First-principles data

When CaAt2 in P-3m1, No. 164 is calculated with r2SCAN shifted to the HSE06 gap with spin–orbit coupling, the direct absorption edge (α = 1 μm⁻¹) is 3.03 eV, the calculated absorption onset relative to the band gap is 0.11 eV, the direct absorption edge (α = 10 μm⁻¹) is 3.70 eV, the direct contribution to the absorption coefficient at 589 nm is 0.00 per μm and the maximum theoretical PV efficiency for a 0.5-micrometer-thick absorber (direct absorption only) is 4.3 %. We ran r2SCAN on Mg3Ni4In in P4/mmm, No. 123 and found that its Ni atomic magnetic moment μ(Ni) is 0.33 μB. We ran r2SCAN on BaPO3F in P2_1/c, No. 14 and found that its nearest-neighbour P–O distance is 1.50 Å, its nearest-neighbour P–F distance is 1.61 Å and its nearest-neighbour Ba–O distance is 2.73 Å. We ran r2SCAN on Cu6InAl6 in Immm and found that its plasma frequency ωp is 6.57 eV, its r.m.s. Fermi speed is 8.27 ×10⁵ m/s, its ρ0 × λ is 10.1 ×10⁻¹⁶ Ω m², its min. plasma freq. is 6.27 eV, its max. plasma freq. is 6.79 eV and its ρλ along the most favorable axis is 9.45 ×10⁻¹⁶ Ω m². We ran HSE06 on F on N's site next to Ge on Ga's site in wurtzite GaN in P63mc (remark: shallow levels aren't counted) and found that its highest charge state in which the defect is stable is 3 e and its q_min (most negative stable charge) is 1 e. We ran r2SCAN on Ga4PAs2Sb in I-4, No. 82 and found that its unit cell dimension a is 5.730 Å, its c-axis length is 11.45 Å, its D_calc is 5.139 g/cc and its mean NN distance is 2.439 Å. When amorphous Al53Ba47 oxide is calculated with r2SCAN+rVV10 (remark: a learned potential made the glass), the k_min(300 K) in the Cahill-Pohl model is 0.73 W/(m·K), the Cahill-Pohl lower limit to the thermal conductivity at high T is 0.79 W/(m·K), the longitudinal acoustic velocity is 4.54 km/s and the transverse sound velocity is 2.35 km/s. When BaLa2O4 in Cmcm is calculated with r2SCAN, the nearest-neighbour La–O distance is 2.36 Å and the nearest-neighbour Ba–O distance is 2.60 Å. When C22H24N2O6 in P-1, No. 2 is calculated with r2SCAN+rVV10, the stiffness matrix element C24 is -1.8 GPa, the stiffness matrix element C25 is -0.1 GPa, the stiffness matrix element C26 is -0.6 GPa, the stiffness matrix element C34 is 6.6 GPa, the stiffness matrix element C35 is 4.5 GPa and the stiffness matrix element C36 is 2.0 GPa. When oxygen-site fluorine (F_O) in Ge3O4 in P4_2/mbc, No. 135 (Wyckoff site 8g, x = 0.33, y = 0.83, z = 0.25, growth conditions minimizing the defect's E_form) is calculated with r2SCAN with HSE06 band edges, the ΔEf(q = +1) with the Fermi energy at the VBM is -0.63 eV, the ΔEf(q = 0) with the Fermi energy at the VBM is 1.66 eV and the ΔEf(q = -1) with the Fermi energy at the VBM is 3.34 eV. When WMn4Ru in F-43m, No. 216 is calculated with r2SCAN, the mean Bader effective charge QB of W is 0.31 e, the mean Bader effective charge QB of Mn is 0.07 e and the mean Bader effective charge QB of Ru is -0.60 e. When amorphous Si16Te11Se73 is calculated with r2SCAN with HSE06's shift (remark: a learned potential made the glass), the refractive index at 1550 nm is 2.653. We ran SevenNet-l3i5 (machine-learned potential) on FePtP in P4/nmm, No. 129 (remark: without LO-TO splitting) and found that its top zone-centre optical mode is 411 cm⁻¹. We ran r2SCAN on Sc2IrGa in P4/mmm, No. 123 and found that its spectral width of the indefinite-permittivity range is 0.00 eV and its mean ε2 over 800–2500 nm (interband only, no Drude term) is 26. When RuAuZn2 in P4/mmm, No. 123 is calculated with r2SCAN, the unscreened Drude plasma frequency ħω_p is 5.17 eV, the minimum unscreened ħω_p over polarizations is 4.94 eV, the negative of the ratio of the real to the imaginary part of the permittivity at 633 nm is 0.23, the solar energy absorption of an opaque layer is 40 %, the T_lum (film thickness 10 nm) is 26 % and the spectral width of the indefinite-permittivity range is 0.00 eV. When Cl on O's site in Au2O3 in Fdd2 (site 8a at 0 0 0.06, in equilibrium with the phases into which the crystal would decompose) is calculated with r2SCAN with HSE06 band edges, the formation energy for EF in the middle of the band gap is 1.73 eV.